Compound	Symmetry	Theory	Result
hexagonal KHg₂O₂I	P6₂22	r2SCAN+rVV10	per-axis rms displacement of K atoms from equilibrium at 0 K 0.065 Å; per-axis rms displacement of Hg atoms from equilibrium at 0 K 0.042 Å; per-axis rms displacement of O atoms from equilibrium at 0 K 0.066 Å; per-axis rms displacement of I atoms from equilibrium at 0 K 0.051 Å
Cs2CoO3	Cmce	r2SCAN+U	per-axis rms displacement of Cs atoms from equilibrium at 0 K 0.047 Å; per-axis rms displacement of Co atoms from equilibrium at 0 K 0.042 Å; per-axis rms displacement of O atoms from equilibrium at 0 K 0.069 Å
tetragonal SmRuSi	P4/nmm	r2SCAN meta-GGA	per-axis rms displacement of Sm atoms from equilibrium at 0 K 0.036 Å; per-axis rms displacement of Ru atoms from equilibrium at 0 K 0.035 Å; per-axis rms displacement of Si atoms from equilibrium at 0 K 0.048 Å
tetragonal Be₂SnSiP₄	I-4	r2SCAN meta-GGA	per-axis rms displacement of Be atoms from equilibrium at 0 K 0.067 Å; per-axis rms displacement of Sn atoms from equilibrium at 0 K 0.036 Å; per-axis rms displacement of Si atoms from equilibrium at 0 K 0.047 Å; per-axis rms displacement of P atoms from equilibrium at 0 K 0.047 Å